First-principles data

rhombohedral Cd$_{4}$S$_{2}$SeTe [R3m] by PET-OMat-S (machine-learned potential) → unit cell volume (hexagonal axes) 707.3 Å³, number of atoms in the cell 24
tetragonal AlAs$_{4}$BGa$_{2}$ [P$\bar{4}$2m] by r2SCAN → unit cell volume (Z = 1) 162.4 Å³
tetragonal Hg$_{4}$MgSe$_{4}$Te [I$\bar{4}$m2] by r2SCAN → unit cell volume 599.9 Å³, number of formula units Z 2, volume per atom 29.99 Å³
cubic InLiPdZr [F$\bar{4}$3m] by SevenNet-l3i5 (machine-learned potential) → unit cell volume (Z = 4) 282.0 Å³, volume per atom 17.63 Å³
tetragonal AgIn$_{4}$Se$_{5}$ [I4/m] by r2SCAN → unit cell volume (Z = 2) 478.0 Å³
BeCd3SeTe3 [R3m] by N12 → unit cell volume (hexagonal axes) 724.0 Å³, number of atoms in the cell 24
rhombohedral CaFe$_{2}$O$_{6}$Zn [R3] by r2SCAN → unit cell volume (hexagonal axes) 304.2 Å³, number of formula units Z 3
rhombohedral F$_{2}$KLi [R$\bar{3}$m] by PBEsol → unit cell volume (hexagonal axes) 242.6 Å³, number of formula units Z 3
orthorhombic F$_{2}$Zn [Pbcn] by HSE06 → unit cell volume 139.0 Å³, number of formula units Z 4
orthorhombic Au$_{2}$GeK$_{2}$Se$_{4}$ [Fddd] by SevenNet-l3i5+D3(BJ) (machine-learned potential) → unit cell volume 1992 Å³, number of formula units Z 8
tetragonal InRbSb$_{4}$Zn$_{4}$ [I4] by r2SCAN → unit cell volume (20 atoms) 530.8 Å³, volume per atom 26.54 Å³
trigonal C$_{2}$Na$_{2}$Pt [P$\bar{3}$m1] by LDA → unit cell volume (5 atoms) 85.98 Å³
rhombohedral Li$_{2}$MgS$_{2}$ [R3m] by r²SCANh → unit cell volume (hexagonal axes, Z = 3) 282.4 Å³, volume per atom 18.83 Å³
tetragonal Pd$_{8}$Pt$_{4}$TiZr$_{3}$ [I4/mmm] by PET-OMAD-S (machine-learned potential) → unit cell volume (32 atoms) 493.9 Å³, volume per atom 15.43 Å³
CsBrF2 [R-3m] by r²SCAN+rVV10 → unit cell volume (hexagonal axes) 270.6 Å³, number of formula units Z 3
zinc-blende BP [F-43m] by PBEsol → unit cell volume 92.39 Å³, number of atoms in the cell 8, volume per atom 11.55 Å³